First-principles data

## C₂H₈ONI in P1̄
r²SCAN+rVV10 results
mh* (∥ a): 0.67 m₀
hole mass 15° off the (010) normal: 50 m₀